At the HSE06+BSE level, Al4HfTiO10 [Amm2] shows a binding energy of the first direct exciton of 1.300 eV, an EX (lowest bright state) of 4.273 eV and a n at 589 nm including e–h interaction of 1.966.